Computed values

rhombohedral C12H25Cl3CuN4 (space group R3) | r2SCAN+rVV10 shifted to the HSE06 gap | n(0): 1.68 | optical dielectric constant: 2.83 | refractive index at a wavelength of 589 nm: 1.71 | optical birefringence (λ → ∞): 0.054 | birefringence at 589 nm: 0.077 | Abbe number (ν_d): 26
CeNiBr6 (space group P-31m) | r2SCAN+U+rVV10 shifted to the HSE06 gap | n(0): 2.07 | optical dielectric constant: 4.29 | refractive index at a wavelength of 589 nm: 2.25 | optical birefringence (λ → ∞): 0.192 | birefringence at 589 nm: 0.296 | threshold energy for direct absorption of 1 per micrometer: 2.47 eV
monoclinic Cu2HgSSiTe3 (space group Cm) | r2SCAN+rVV10 shifted to the HSE06 gap | n(0): 3.27 | optical dielectric constant: 10.7 | refractive index at a wavelength of 589 nm: 3.74 | optical birefringence (λ → ∞): 0.292 | birefringence at 589 nm: 0.298 | threshold energy for direct absorption of 1 per micrometer: 0.99 eV
monoclinic Br5KMnZn (space group C2/c) | r2SCAN+U+rVV10 shifted to the HSE06 gap | n(0): 1.84 | optical dielectric constant: 3.39 | refractive index at a wavelength of 589 nm: 1.88 | optical birefringence (λ → ∞): 0.036 | birefringence at 589 nm: 0.041 | Abbe number (ν_d): 28